Calculated properties

Calculations on Pb2ScAsO6 (Imm2) with MACE-MPA-0+D3(BJ) (machine-learned potential) (remark: doubtful) yield a conventional cell volume (20 atoms) of 248.5 Å³.

Calculations on Co2MnB (Immm) with DFT-r2SCAN yield a conventional cell volume (Z = 2) of 78.56 Å³.

With PET-OMat-S (machine-learned potential), we obtain for Mn2BiF9 (P-3m1) a conventional cell volume (Z = 1) of 210.1 Å³.

Calculations on Ga4HgAs4S (R3m) with DFT-HSE06 yield a conventional cell volume (hexagonal axes) of 703.5 Å³ and a number of atoms in the cell of 30.